Simulation summary

Calculations on monoclinic AlAs2Ga2Sb (Pm, no. 6) with r²SCAN yield a unit-cell volume of 297.2 Å³ and a number of atoms in the cell of 12.
Calculations on tetragonal BiCeCu2O2Se2 (P4mm, no. 99) with PBEsol yield a unit-cell volume (8 atoms) of 134.0 Å³ and a volume per atom of 16.75 Å³.